- tetragonal CeC2: optB88-vdW unit cell volume (Z = 2) 90.42 Å³
- tetragonal Fe2CuCo2NiGa2 (P-4m2, no. 115): PBEsol unit-cell volume (8 atoms) 90.89 Å³
- hexagonal MgCdZnO3 (P6_1, no. 169): r²SCAN volume of the unit cell 471.6 Å³, number of atoms in the cell 36, volume per atom 13.10 Å³
- TiNbCN (P21/m): HSE06 volume of the unit cell (8 atoms) 81.88 Å³, volume per atom 10.23 Å³
- LiF (Fm-3m): LDA unit cell volume (Z = 4) 59.86 Å³, volume per atom 7.483 Å³
- anti-Ruddlesden-Popper Ba4Sb2O (I4/mmm, no. 139): r²SCAN volume of the unit cell (14 atoms) 511.0 Å³
- trigonal CaBeZnAs2 (P3m1, no. 156): r²SCAN unit cell volume (Z = 1) 96.90 Å³
- Ge2Bi2SeTe4 (Cm): LDA volume of the conventional unit cell 544.4 Å³, number of atoms in the cell 18, volume per atom 30.25 Å³
- TiZn2Si (P4/mmm): AM05 unit-cell volume 55.03 Å³, number of formula units Z 1
- tetragonal LiZnPO4 (I-4, no. 82): r²SCAN unit cell volume (Z = 2) 164.8 Å³, volume per atom 11.77 Å³
- hexagonal NaCuSe (P6_3/mmc, no. 194): HSE06+D3 volume of the conventional unit cell 109.1 Å³, number of atoms in the cell 6
- rhombohedral CsTaO3 (R-3, no. 148): rev-vdW-DF2 volume of the unit cell (hexagonal axes) 536.4 Å³, number of formula units Z 6
- monoclinic VP4 (C2/c, no. 15): HSE06 cell volume 306.8 Å³, number of atoms in the cell 20
- trigonal In4ClI3 (P3m1, no. 156): LDA unit cell volume 260.0 Å³, number of formula units Z 1
- Be2ZnH6 (C222): PBEsol volume of the unit cell 174.1 Å³, number of atoms in the cell 18
- cubic InCl (Fm-3m, no. 225): r2SCAN+rVV10 unit cell volume 252.3 Å³, number of atoms in the cell 8
- tetragonal Zn2N (P4_2/mnm, no. 136): LDA unit-cell volume 71.17 Å³, number of atoms in the cell 6, volume per atom 11.86 Å³
- orthorhombic TaMo3Ni2 (Fmm2, no. 42): HSE06 unit cell volume (24 atoms) 339.9 Å³
- parakeldyshite (Na2ZrSi2O7): r²SCAN cell volume 298.3 Å³, number of atoms in the cell 24
- tetragonal MgZr2Al (I4/mmm, no. 139): PBEsol unit cell volume (8 atoms) 159.1 Å³
- Cu2IrMg (P4/mmm): r2SCAN+SOC unit cell volume 53.16 Å³, number of formula units Z 1
- orthorhombic CsCd2 (Imma, no. 74): r²SCAN (remark: doubtful: two programs disagree under PBEsol) volume of the conventional unit cell (Z = 4) 445.8 Å³
- Pd2Co3Ni2 (R3m): PBEsol volume of the conventional unit cell (hexagonal axes, 21 atoms) 248.3 Å³
- trigonal ordered Sn0.25Ge0.625Si0.125 (P3m1, no. 156): LDA unit cell volume 200.7 Å³, number of atoms in the cell 8
- KTlGe2H6 (Pm): r²SCAN unit cell volume (Z = 1) 171.1 Å³, volume per atom 17.11 Å³
- orthorhombic TiW3 (Cmmm, no. 65): EAM (force field) conventional cell volume 130.2 Å³, number of formula units Z 2, volume per atom 16.28 Å³
- triclinic BaSrY2O5 (P1, no. 1): HSE06 conventional cell volume 149.9 Å³, number of atoms in the cell 9
- orthorhombic Ac4CoBr5 (Immm, no. 71): r2SCAN+rVV10 unit cell volume 689.8 Å³, number of atoms in the cell 20, volume per atom 34.49 Å³
- monoclinic C8H7NTe2 (P2_1, no. 4): rVV10 unit cell volume (Z = 2) 467.8 Å³, volume per atom 13.00 Å³
- chalcopyrite CuGaS2 (I-42d, no. 122): r²SCAN unit cell volume 297.4 Å³, number of atoms in the cell 16, volume per atom 18.59 Å³
- orthorhombic ScIn2AlN4 (Pmm2, no. 25): SevenNet-0 (machine-learned potential) unit cell volume 93.45 Å³, number of formula units Z 1, volume per atom 11.68 Å³
- monoclinic Ba2LaLuPd4P4 (C2/m, no. 12): HISS volume of the unit cell 522.2 Å³, number of formula units Z 2